Computed values

When tetragonal Hf2Ni2GaSb (space group I-42d, tetragonal) is calculated with SevenNet-l3i5 (machine-learned potential), the unit cell volume is 439.4 Å³ and the number of atoms in the cell is 24.
We ran r²SCAN+rVV10 on Tl2InPaSe4 (space group P2/m) and found that its cell volume (8 atoms) is 232.6 Å³ and its volume per atom is 29.08 Å³.
We ran vdW-DF3-opt2 on monoclinic PbCrO4 (space group P21/c, monoclinic) and found that its cell volume V (24 atoms) is 351.8 Å³.
We ran GFN1-xTB (tight binding) on rhombohedral In4Al3N2As5 (space group R3m, rhombohedral) and found that its unit cell volume (hexagonal axes) is 899.5 Å³, its number of atoms in the cell is 42 and its volume per atom is 21.42 Å³.
We ran SevenNet-l3i5 (machine-learned potential) on tetragonal Ag4Sn (space group I4/m, tetragonal) and found that its cell volume V (10 atoms) is 192.1 Å³.
When ZrMo (space group P4/nmm) is calculated with DFT (r2SCAN), the unit-cell volume (Z = 2) is 75.92 Å³.
When rhombohedral Ba2ZnB2O6 (space group R-3m, rhombohedral) is calculated with MACE-MPA-0+D3(BJ) (machine-learned potential), the cell volume V (hexagonal axes, 33 atoms) is 425.0 Å³.
We ran PET-OMat-S (machine-learned potential) on tetragonal Ga2AlP2As (space group I-4m2, tetragonal) and found that its cell volume is 261.4 Å³ and its number of formula units Z is 2.